First-principles data

[r2SCAN meta-GGA] tetragonal Fe2AsN [P4/mmm] (remark: not an altermagnet): spin polarisation of a current along its best direction = 0.00 %, largest altermagnetic splitting = 0.00 eV, mean altermagnetic splitting = 0.000 eV